Computed values

## MgLa₂FeSeS₅ in #1
PBEsol results
mean Se–neighbor distance (2 nearest neighbors): 2.543 Å